DFT results

Crystal & Symmetry & System & Functional & Result \\
\hline
Cd2Mg2S3Se & R3m & - & r²SCAN & V/N 25 Å3/atom \\
Mo$_3$S$_3$Br & R$\bar{3}$ & - & r²SCAN & imaginary part of the interband dielectric function at 0.5 eV 25; imaginary part of the interband dielectric function at 0.75 eV 6.2; imaginary part of the interband dielectric function at 1 eV 2.1; imaginary part of the interband dielectric function at 1.25 eV 2.5; imaginary part of the interband dielectric function at 1.5 eV 4.3; imaginary part of the interband dielectric function at 2 eV 12 \\
Na$_2$SO$_3$ (sodium sulfite) & P$\bar{3}$ & F substitutional on O, 1 in 18 & mTASK & total spin magnetic moment of the cell 1.004 Bohr magnetons; maximum atom-resolved spin moment 0.391 Bohr magnetons \\
ZnInAsTe & Cc & no spin & r2SCAN+rVV10 & calculated density 5.65 g/cm^3; E$_{coh}$ 2.89 eV atom⁻¹ \\
Sr$_2$Ag$_2$Sn$_3$ & Cmcm & - & r²SCAN & imaginary part of the interband dielectric function at 3 eV 14; imaginary part of the interband dielectric function at 5 eV 5.4 \\
AgVP$_2$S$_6$ & P2/c & - & r2SCAN+rVV10 & average QTAIM charge of Ag 0.49 e; average QTAIM charge of V 1.53 e; average QTAIM charge of P 1.35 e; average QTAIM charge of S -0.79 e \\
Al$_3$B$_2$As$_5$ & R3m & on the lattice of Ga3B2As5 & GGA-PBEsol & minimum optical phonon frequency ω$_{min}$ at the Γ point (imaginary modes negative) 47.85 cm^-1 \\
RbAgTe & P6$_3$/mmc & - & SevenNet-l3i5 (machine-learned potential) & elastic modulus C$_{44}$ 8.27 GPa; isotropic Poisson ratio (VRH) 0.272; v$_L$ (polycrystal) 2.744 km/s; isotropic aggregate V$_S$ 1.535 km/s; Debye temperature from elastic constants 154.4 K \\
Sn$_2$CdS$_2$Se & P3m1 & - & N12 & CBM effective mass 0.26 m_e \\
Ag$_2$SnGeS$_4$ & Pmn2$_1$ & N substitutional on S, site 2a at 0 0.66 0.61, in the growth that favours it most & r2SCAN with HSE06 band edges & defect formation energy at mid-gap 2.24 eV \\
W$_2$O$_5$I$_2$ & Fmm2 & - & r2SCANh & computed lowest direct bandgap 1.43 eV; computed SOC-corrected band gap 0.98 eV; calculated density 6.38 g/cm^3; decomposition energy (negative if stable) 21 meV atom⁻¹ \\
C11H11N3S2 & P-1 & - & HSE & computed band gap E$_g$ 3.7 eV \\